Calculated properties

Crystal & Space group & Case & Functional & Result \\
\hline
BaCr$_3$(BO$_3$)$_4$ & No. 155 & - & r²SCAN+U & hull distance 92 meV per atom; electronic DOS g(E$_F$) 0.41 per eV per atom; γ$_{band}$ 19.2 mJ/(mol K²); mass density 4.30 g/cm³ \\
Co$_4$AlIn$_2$Ge & No. 47 & - & PBEsol+DMFT & coefficient of the T-linear term in the electronic heat capacity 49.248 mJ/(mol K²) \\
SrNiGe$_2$Si & No. 107 & - & r2SCAN & hull distance 90 meV per atom; atomization energy per atom 4.22 eV/atom; electronic DOS g(E$_F$) 0.33 per eV per atom; γ$_{band}$ 3.95 mJ/(mol K²); mass density 5.79 g/cm³ \\
Mo$_2$TiSe$_6$ & No. 162 & keeping the Zr$_2$TiSe$_6$ lattice & PBEsol+DMFT & coefficient of the T-linear term in the electronic heat capacity 41.247 mJ/(mol K²) \\
Ti$_5$VIr$_4$ & No. 51 & - & r2SCAN & hull distance 94 meV per atom; atomization energy per atom 6.43 eV/atom; electronic DOS g(E$_F$) 0.81 per eV per atom; γ$_{band}$ 19.1 mJ/(mol K²); mass density 11.72 g/cm³; energy of formation including the spin-orbit interaction -0.764 eV/atom \\
MgMnRh$_{14}$ & No. 123 & - & r2SCAN & hull distance 31 meV per atom; atomization energy per atom 5.18 eV/atom; electronic DOS g(E$_F$) 1.09 per eV per atom; γ$_{band}$ 41.0 mJ/(mol K²); mass density 11.4 g/cm³ \\
Ti$_2$W$_2$C$_3$ & No. 166 & - & PBEsol+DMFT & coefficient of the T-linear term in the electronic heat capacity 9.114 mJ/(mol K²) \\
Co4Ga & I4/m & -3.6% biaxial strain in the (001) plane & PBEsol+DMFT & coefficient of the T-linear term in the electronic heat capacity 53.00 mJ/(mol K²) \\
Ba$_2$ZnFeO$_6$ & No. 225 & - & r²SCAN+U & hull distance 114 meV per atom; electronic DOS g(E$_F$) 0.57 per eV per atom; γ$_{band}$ 13.4 mJ/(mol K²); mass density 6.46 g/cm³ \\
GaAl$_2$P$_3$ & No. 21 & - & r2SCAN & lowest optical-branch frequency at the BZ center (negative for an imaginary mode) 114.9 1/cm; mean coefficient of linear thermal expansion at T = 300 K 3.849 10⁻⁶/K; Grüneisen γ(300 K) 0.614; constant-pressure heat capacity at 300 K 125.34 J/(mol K); standard entropy at 298.15 K 131.16 J/(mol K) \\
WPdAu3 & Cm & - & PBEsol+DMFT & coefficient of the T-linear term in the electronic heat capacity 13.555 mJ/(mol K²) \\
PtNi$_7$ & No. 187 & keeping the CoNi$_7$ lattice & PBEsol+DMFT & coefficient of the T-linear term in the electronic heat capacity 107.28 mJ/(mol K²) \\
Sc$_2$AuZn$_3$ & No. 25 & - & r2SCAN & hull distance 13 meV per atom; atomization energy per atom 3.17 eV/atom; electronic DOS g(E$_F$) 0.50 per eV per atom; γ$_{band}$ 7.14 mJ/(mol K²); mass density 7.61 g/cm³; energy of formation including the spin-orbit interaction -0.541 eV/atom \\
Zr$_2$PtPdAl$_2$ & No. 187 & - & PBEsol+DMFT & coefficient of the T-linear term in the electronic heat capacity 7.632 mJ/(mol K²) \\
Zr$_6$NiSi$_2$ & No. 189 & - & r2SCAN & hull distance 63 meV per atom; atomization energy per atom 5.94 eV/atom; electronic DOS g(E$_F$) 0.97 per eV per atom; γ$_{band}$ 20.61 mJ/(mol K²); mass density 6.32 g/cm³ \\
TiAlO3 & R-3 & - & PBEsol+DMFT & coefficient of the T-linear term in the electronic heat capacity 23.175 mJ/(mol K²) \\